r2SCAN gives CuPd₄La₂Sb₃ [P4̄m2, No. 115] a minimum Pd–Cu interatomic distance of 2.58 angstrom, a minimum Pd–Sb interatomic distance of 2.58 angstrom and a minimum La–Sb interatomic distance of 3.43 angstrom.
r2SCAN predicts that AlGa₂Mn₃ [Cmmm, No. 65] has a minimum Mn–Ga interatomic distance of 2.66 angstrom and a minimum Mn–Al interatomic distance of 2.68 angstrom.
r2SCAN+rVV10 predicts that CeLa₂Tl₃Te₆ [C2/m, No. 12] has a minimum Ce–Te interatomic distance of 3.20 angstrom, a minimum La–Te interatomic distance of 3.23 angstrom and a minimum Tl–Te interatomic distance of 3.46 angstrom.
r2SCAN+rVV10 gives C₉H₃Cl₄NO₂ [P2₁2₁2₁, No. 19] a minimum C–H interatomic distance of 1.08 angstrom, a minimum C–O interatomic distance of 1.20 angstrom, a minimum C–N interatomic distance of 1.33 angstrom, a minimum C–C interatomic distance of 1.38 angstrom and a minimum C–Cl interatomic distance of 1.75 angstrom.
r2SCAN predicts that NdCsO₂ [P6₃/mmc, No. 194] has a minimum Nd–O interatomic distance of 2.43 angstrom and a minimum Cs–O interatomic distance of 3.11 angstrom.
r2SCAN predicts that CdLiPS₄ [I4̄, No. 82] has a minimum P–S interatomic distance of 2.05 angstrom, a minimum Li–S interatomic distance of 2.43 angstrom and a minimum Cd–S interatomic distance of 2.55 angstrom.
r2SCAN+U predicts that K₃NiCO₇P [Pmmn, No. 59] has a minimum C–O interatomic distance of 1.27 angstrom, a minimum P–O interatomic distance of 1.54 angstrom, a minimum Ni–O interatomic distance of 2.03 angstrom and a minimum K–O interatomic distance of 2.69 angstrom.
r2SCAN predicts that Hg₂KF₈ [P1̄, No. 2] has a minimum Hg–F interatomic distance of 1.97 angstrom and a minimum K–F interatomic distance of 2.77 angstrom.